Computed values

ScGaAl2O6 (P1) was studied in DFT (PBEsol), where its unit-cell volume (10 atoms) equals 106.6 Å³.
Within DFT (r2SCAN), orthorhombic Ag$_{3}$HfO$_{5}$Rh (Cmc2$_{1}$, no. 36) is found to have a unit-cell volume of 1110 Å³ and a number of atoms in the cell of 80.
wurtzite CdTe (P6$_{3}$mc, no. 186) was studied in bond-order (force field), where its unit-cell volume (Z = 2) equals 136.4 Å³.
Ni was studied in DFT (PBE), where its unit-cell volume (4 atoms) equals 43.60 Å³.